compound	space group	functional	result
K2 Pa2 Te5	Cmce	r2SCAN+rVV10	energy of formation -1.20 eV/atom
Ag6 Mg1 Sc5	Immm	r2SCAN	shear modulus 32.3 GPa; Young's modulus 86.0 GPa; Poisson ratio 0.33; density 6.31 g/cm³; hydrostatic bulk modulus 83.9 GPa; universal anisotropy index 1.2